When Be3MgS6Zn2 (Pna2_1) is calculated with r²SCAN, the decomposition energy (negative if stable) is 32 meV atom⁻¹.
When hole carriers in HfO8S2 (Pnma) is calculated with HSE06 + SOC (remark: The holes are so heavy that they may hop rather than move in bands, which the calculation assumes), the peak relaxation-time-normalized power factor at 300 K is 8.7 ×10¹⁰ W/(m K² s), the peak relaxation-time-normalized power factor at 600 K is 10 ×10¹⁰ W/(m K² s) and the peak relaxation-time-normalized power factor at 900 K is 10 ×10¹⁰ W/(m K² s).
When Mg on the Na site (Mg_Na) in Cl6DyNa3 (P2_1/c) (site 2a: 0 0 0) is calculated with r²SCAN+rVV10 with HSE06 band edges (remark: further charges may be stable), the PL FWHM (300 K, hole capture, initial charge 0) is 0.54 eV.
We ran r²SCAN on Ba6Ca2Ru3TaO18 (P3m1) and found that its volumetric mass density is 6.21 g/cm³.
When As2La4SSn (P2/m) is calculated with r²SCAN+rVV10, the optical absorption per unit volume of a small spherical particle in water between 400 and 700 nm is 14 μm²/μm³ and the optical absorption per unit volume of a small spherical particle in water between 700 and 1350 nm is 8.3 μm²/μm³.
When AuGe2MgSr (I-4m2) is calculated with r²SCAN, the ε1 at 633 nm is 1.7 and the imaginary permittivity ε″ at 633 nm is 15.
When CdAlSbS (R3m) (at 600 K) is calculated with r²SCAN+rVV10, the lattice thermal conductivity is 4.2 W/m-K, the monoisotopic lattice thermal conductivity is 4.2 W/m-K, the lattice thermal conductivity including grain-boundary scattering (100 nm grains) is 2.5 W/m-K, the thermal diffusivity due to phonons is 2.8 mm²/s, the isochoric heat capacity per unit volume is 1.50 MJ/(m³ K) and the heat-capacity-weighted relative anharmonic linewidth (% of phonon frequency) is 2.9.
We ran r²SCAN shifted to the HSE06 gap + SOC on H3IS (R3m) and found that its index of refraction at 589 nm for light polarized perpendicular to the c-axis is 2.26 and its refractive index nc at 589 nm is 1.99.
When the (001) surface of BaZn2Si2O7 (Cmcm) (ending in half a plane of Zn over 2 O, from the bulk band edges) is calculated with HSE, the surface IP is 7.24 eV.
We ran r²SCAN+U on CrO3V (P1) and found that its mh* at 21° from [1−10] is 4.9 m_0 and its hole effective mass mh* at 22° from [100] is 9.3 m_0.
When Cu5S7Sn2 (C2) is calculated with r²SCAN, the plasma energy ħω_p is 2.03 eV, the rms electron group velocity at EF is 2.88 ×10⁵ m/s, the resistivity–mean free path product (ρλ) is 36.7 ×10⁻¹⁶ Ω m², the min. plasma freq. is 1.72 eV, the maximum Drude plasma frequency is 2.19 eV and the figure of merit ρλ along the optimal transport axis is 31.7 ×10⁻¹⁶ Ω m².
We ran r²SCAN on BiO3Sr (R3) and found that its cV(298 K) is 0.309 J/g·K.
When F6InKZr (P-31c) is calculated with r²SCAN, the Zr–F nearest-neighbor distance is 2.02 Å, the K–F nearest-neighbor distance is 2.69 Å and the In–F nearest-neighbor distance is 2.75 Å.
We ran r²SCAN on O4OsRb (I4_1/a) and found that its Vzz(Rb) is 0.026 ×10²¹ V/m², its Rb-site field-gradient asymmetry parameter is 0.00, its Rb quadrupolar coupling constant CQ (absolute value) is 0.085 MHz, its maximum rubidium nuclear quadrupole resonance (NQR) frequency is 0.042 MHz, its Vzz(O) is 6.84 ×10²¹ V/m² and its O-site field-gradient asymmetry parameter is 0.92.
When Ga3Te4 (C2/m) is calculated with rMS-RPBEl (remark: doubtful: it includes the strain energy of another functional's geometry), the enthalpy of formation is -0.19 eV/atom.
We ran r²SCAN with HSE06 band edges on Cl on the O site (Cl_O) in BaLa2O4 (Fd-3m) (growth conditions giving the lowest defect formation energy) (remark: further charges may be stable) and found that its formation energy (EF = Eg/2) is -0.26 eV.